DFT results

formula & symmetry & functional & volume [Å³/atom] \\
\hline
OF2 (oxygen difluoride) & Imm2 & r²SCAN+rVV10 & 13.9 \\
PbIn2O4 & Pnma & r²SCAN+rVV10 & 13.4 \\
Ir2ReO6 & P42/mnm & GGA-PBEsol & 10.6 \\
Ag3BiS3 & R3c & r²SCAN & 22.8 \\